DFT results

HSE06@PBE run on In₂GaAlAs₄ (indium gallium aluminum arsenide) (space group Fmm2) finished: theoretical band gap = 0.75 eV
HSE06@PBE run on zinc-blende AlAs (space group F4̄3m), (110) surface, film 8.0 angstroms in thickness finished: theoretical band gap = 1.86 eV; vs experiment: bulk AlAs (zinc blende, F-43m): band gap 2.15 eV (300 K, indirect)
PBE run on Hf2CN (space group P-3m1) finished: density of states within about 0.2 eV of the Fermi level = 0.293 states/eV per atom, mean Fermi velocity = 5.426 10⁵ m/s
HSE06 run on beta-BiAsO₄ (remark: without LO-TO splitting) finished: highest zone-center phonon frequency = 829 cm-1
derived from a calculation of effective masses (r2SCAN on HSE06+D3's structure, without spin-orbit coupling) run on InOI (space group Pmmn) finished: mean electron mass within the layers in r2SCAN = 0.24 mₑ
r2SCAN+rVV10 run on RuCsBrF₅ (space group P2₁/m) finished: largest atomic moment = 1.48 μB, magnetisation = 0.00 T, lead of parallel spins over the best other order = -36 meV per magnetic atom
HSE06 run on Mg₂PbP₂ (magnesium lead phosphide) (space group P3̄m1) finished: theoretical least direct gap = 1.21 eV
rev-vdW-DF2 run on TiSeTe (space group P3m1), 2D sheet, 1 layer thick finished: cleavage energy = 0.38 J/m2